DFT (PBE) predicts that ScTiGa (P63/mmc) has a unit-cell volume of 110.9 Å³ and a number of formula units Z of 2.
DFT (r2SCAN) predicts that cubic TaN has a cell volume (Z = 4) of 85.42 Å³ and a volume per atom of 10.68 Å³.
BEEF-vdW predicts that K5LiSb2 (potassium lithium antimonide) (No. 166) has a unit-cell volume (hexagonal axes) of 953.1 Å³, a number of formula units Z of 3 and a volume per atom of 39.71 Å³.
SCAN predicts that FrLiHgTe2 (francium lithium mercury telluride) (No. 119) has a unit cell volume (Z = 2) of 342.9 Å³.
DFT (r2SCAN) predicts that intermetallic NiAuSn8 (No. 21) has a conventional cell volume (20 atoms) of 479.9 Å³.
r2SCANh predicts that LuBiO3 (lutetium bismuth oxide) (No. 129) has a unit-cell volume of 155.1 Å³ and a number of atoms in the cell of 10.
DFT (r2SCAN) gives AuTlSe2 (gold thallium selenide) (No. 119) a unit cell volume (8 atoms) of 207.2 Å³ and a volume per atom of 25.90 Å³.
MACE-MPA-0 (machine-learned potential) gives Ta3C2 (tantalum carbide) (No. 194) a cell volume V of 132.3 Å³ and a number of formula units Z of 2.